C20H12FeN8Pt (P-1), electrons by HSE06+SOC (remark: The electrons are so heavy that they may hop rather than move in bands, which the calculation assumes) => highest power factor over relaxation time (300 K) 2.4 ×10¹⁰ W/(m K² s), highest power factor over relaxation time (600 K) 1.5 ×10¹⁰ W/(m K² s), highest power factor over relaxation time (900 K) 1.2 ×10¹⁰ W/(m K² s)